Computed values

Compound; Space group; Method; Result
Sc2InCl5F2; P2/m, #10; r2SCAN+rVV10; "density 2.67 g/cm³; energy above competing phases 25 meV/atom; cohesive energy 4.60 eV/atom"
KCrH3; Pm-3m, #221; r²SCAN; "density 2.66 g/cm³; energy above competing phases 57 meV/atom; cohesive energy 2.43 eV/atom; states at Fermi level 0.11 per eV per atom"